Within r2SCAN, magnesium scandium sulfide (Fd-3m) is found to have a D_calc of 2.66 g/cm3, an energy relative to competing phases of -14 meV per atom and an energy of cohesion of 5.15 eV/atom.
Within r2SCAN+rVV10, orthorhombic Ca5Sb3 is found to have a D_calc of 3.82 g/cm3, an energy relative to competing phases of -37 meV per atom and an energy of cohesion of 3.63 eV/atom.
PbBi4Te4S3 (P-3m1) was studied in optB86b-vdW, where its D_calc equals 7.43 g/cm3 and its energy relative to competing phases equals -3 meV per atom.
SrRhIO6 (P312) was studied in r2SCAN+rVV10, where its D_calc equals 5.50 g/cm3 and its energy of cohesion equals 4.27 eV/atom.
A15 trimolybdenum silicide was studied in r2SCAN, where its D_calc equals 8.97 g/cm3 and its DOS at the Fermi level equals 0.42 per eV per atom. When Mo3Si (Pm-3n) is measured, the density is 8.97 g/cm³ (A15, from lattice constants, X-ray).
Cs2SnCl4 (Aea2) was studied in r2SCAN+rVV10, where its D_calc equals 3.37 g/cm3, its energy relative to competing phases equals 20 meV per atom and its energy of cohesion equals 3.35 eV/atom.
Within r2SCAN+rVV10, TlGa2VSe6 (P1) is found to have a D_calc of 5.46 g/cm3, an energy relative to competing phases of 83 meV per atom and an energy of cohesion of 3.57 eV/atom.
CrRu2Os2 (P63/mmc) was studied in r2SCAN, where its D_calc equals 15.37 g/cm3, its energy of cohesion equals 6.39 eV/atom and its DOS at the Fermi level equals 0.75 per eV per atom.
Within r2SCAN, KAuSe2 (Immm) is found to have a D_calc of 5.84 g/cm3, an energy relative to competing phases of 95 meV per atom and an energy of cohesion of 2.94 eV/atom.
Within PBEsol, GaInN2 (R-3m) is found to have a D_calc of 8.077 g/cm3, an average nearest-neighbor distance of 2.187 Å, a unit-cell parameter a of 3.133 Å, a lattice constant c of 15.42 Å and a mean distance d_avg of the 6 nearest atoms from the Ga site of 2.152 Å.
PtSbAs (P213) was studied in r2SCAN, where its D_calc equals 10.61 g/cm3, its energy relative to competing phases equals 19 meV per atom and its energy of cohesion equals 4.24 eV/atom.
CuSi2P3 (P31) was studied in r2SCAN, where its D_calc equals 3.30 g/cm3, its energy relative to competing phases equals 7 meV per atom and its energy of cohesion equals 4.17 eV/atom.
MgPtSi (Pnma) was studied in PBE, where its D_calc equals 8.37 g/cm3, its energy relative to competing phases equals -69 meV per atom, its energy of cohesion equals 4.59 eV/atom and its DOS at the Fermi level equals 0.29 per eV per atom.
YFe4Ge2 (P42/mnm) was studied in r2SCAN, where its D_calc equals 7.14 g/cm3, its energy of cohesion equals 4.64 eV/atom and its DOS at the Fermi level equals 0.505 per eV per atom.
sulvanite copper niobium selenide was studied in r2SCAN+rVV10, where its D_calc equals 5.63 g/cm3, its energy relative to competing phases equals -72 meV per atom and its energy of cohesion equals 4.32 eV/atom.
Within r2SCAN+rVV10, Si6ICl2 (C2/m) is found to have a D_calc of 2.72 g/cm3, an energy relative to competing phases of 62 meV per atom and an energy of cohesion of 4.08 eV/atom.
(C4H4N2)(C2I2) (C2/m) was studied in rev-vdW-DF2, where its D_calc equals 2.70 g/cm3.
Within r2SCAN+rVV10, KNaCeTeO6 (C2) (non-spin-polarized) is found to have a D_calc of 3.96 g/cm3 and an energy of cohesion of 4.72 eV/atom.
MgTiSe3 (R-3) was studied in PBEsol, where its D_calc equals 4.739 g/cm3, its average nearest-neighbor distance equals 2.559 Å, its unit-cell parameter a equals 6.478 Å, its lattice constant c equals 17.88 Å and its mean distance d_avg of the 4 nearest atoms from the Se site equals 2.616 Å.
Cu2SeS3 (P21) was studied in r2SCAN+rVV10, where its D_calc equals 5.02 g/cm3, its energy relative to competing phases equals 22 meV per atom, its energy of cohesion equals 3.55 eV/atom and its DOS at the Fermi level equals 0.51 per eV per atom.
Within r2SCAN, YInO2 (R-3m) is found to have a D_calc of 5.46 g/cm3 and an energy of cohesion of 5.65 eV/atom.
MnFeAl2 (Fm-3m) was studied in PBE, where its D_calc equals 5.51 g/cm3, its energy relative to competing phases equals 42 meV per atom, its energy of cohesion equals 4.18 eV/atom and its DOS at the Fermi level equals 1.16 per eV per atom.
Within r2SCAN, 3R delafossite YCuO2 is found to have a D_calc of 4.991 g/cm3, an average nearest-neighbor distance of 1.933 Å and an average distance between Y and its 6 nearest neighbours of 2.282 Å.
C15b LuMgNi4 was studied in r2SCAN, where its D_calc equals 8.87 g/cm3, its energy relative to competing phases equals -35 meV per atom, its energy of cohesion equals 4.48 eV/atom and its DOS at the Fermi level equals 0.69 per eV per atom.